Computed values

1. monoclinic Cu2HgSiTe2Se2 in C2, mobile holes (h⁺): r²SCAN + spin-orbit coupling (remark: The undoped crystal's own electrons and holes change the coefficient by 10 μV/K or more up to 10¹⁹ per cm³ at 600 K and up to 10²⁰ at 900 K, and the second set's often at heavier doping and lower temperature too. Those values, of which some even have their sign reversed, hang on the gap, and on giving electrons and holes the same relaxation time. r2SCAN usually makes a gap too narrow. HSE06 gives these bands a gap of 0.76 eV) 900 K Seebeck coefficient when doped to 1e+18 carriers per cubic centimeter -119 uV/K, 900 K Seebeck coefficient when doped to 1e+19 carriers per cubic centimeter 28 uV/K, 900 K Seebeck coefficient when doped to 1e+20 carriers per cubic centimeter 240 uV/K, 900 K Seebeck coefficient when doped to 1e+21 carriers per cubic centimeter 132 uV/K
2. apatite-type Ca5(PO4)3Br: DFT-r2SCAN slope of Eg versus pressure 98.6 meV/GPa, theoretical dE_g/d ln V -7.40 eV, theoretical volume deformation potential of the minimum direct band gap -7.38 eV, bulk modulus 75.0 GPa
3. rhombohedral LaYAsS in R3m: r²SCAN+rVV10 electric field gradient (EFG) Vzz at arsenic nuclei 1.38 ×10²¹ V/m², ηQ(As) 0.00, As quadrupolar coupling constant CQ (absolute value) 10.4 MHz, max. NQR freq. (As) 5.18 MHz, electric field gradient (EFG) Vzz at sulfur nuclei -1.16 ×10²¹ V/m², ηQ(S) 0.00
4. monoclinic Sr4Bi2O9 in P2_1/c, missing O atom (VO), site 4e at 0.09 0.21 0.55, in equilibrium with the phases into which the crystal would decompose: r²SCAN with HSE06 band edges E_form at the VBM (q = +2) -2.52 eV
5. (110)-oriented monoclinic K2Na2VMo3O12 surface in Cc: DFT-r2SCAN (remark: may be polar) surface energy 0.57 J m⁻²
6. TaNi in P4/nmm: DFT-r2SCAN volume 14.3 Å3/atom
7. AgCuS(010)/GaAs(100): r²SCAN+rVV10 shortest nearest-neighbour distance across the interface 2.32 Å, interfacial dipole -0.514 eV
8. orthorhombic NbW2MoS8 in Pmm2: r²SCAN+rVV10 elastic tensor component C44 13.0 GPa, elastic tensor component C55 85.3 GPa, elastic tensor component C66 13.0 GPa